First-principles data

Crystal, Space group, Method, Result
Tl₃BS₃, P2₁/m, r²SCAN, Fröhlich α (electrons) 1.70; binding energy of the electron polaron 33 meV; polaronic electron mass 0.48 m₀; hole Fröhlich parameter αh 2.25; hole polaron binding energy 43 meV; effective mass of the hole polaron 0.99 m₀
YP₃O₉, Cc, r²SCAN, Fröhlich α (electrons) 2.57; binding energy of the electron polaron 190 meV; polaronic electron mass 0.94 m₀; hole Fröhlich parameter αh 8.87; mean energy of the longitudinal polar phonons 71 meV
MoTeO₆, R3̄, r²SCAN, Fröhlich α (electrons) 1.65; binding energy of the electron polaron 133 meV; polaronic electron mass 1.0 m₀; hole Fröhlich parameter αh 3.81; hole polaron binding energy 319 meV; effective mass of the hole polaron 9.7 m₀
BaPd(SeO₃)₂, C2/c, r²SCAN, Fröhlich α (electrons) 8.88; hole Fröhlich parameter αh 4.55; hole polaron binding energy 172 meV; effective mass of the hole polaron 7.2 m₀; mean energy of the longitudinal polar phonons 35 meV
wurtzite MgS, P6₃mc, r²SCAN, Fröhlich α (electrons) 0.911; binding energy of the electron polaron 49 meV; polaronic electron mass 0.33 m₀; hole Fröhlich parameter αh 2.02; hole polaron binding energy 112 meV; effective mass of the hole polaron 2.2 m₀
ZnInAsSe, R3m, r²SCAN+rVV10 and r²SCAN, Fröhlich α (electrons) 0.173; binding energy of the electron polaron 4.8 meV; polaronic electron mass 0.068 m₀; hole Fröhlich parameter αh 0.419; hole polaron binding energy 12 meV; effective mass of the hole polaron 0.45 m₀
VFe₄AlSi₂, R3̄m, r²SCAN, Fröhlich α (electrons) 0.461; binding energy of the electron polaron 25 meV; hole Fröhlich parameter αh 0.206; hole polaron binding energy 11 meV; effective mass of the hole polaron 0.68 m₀; mean energy of the longitudinal polar phonons 54 meV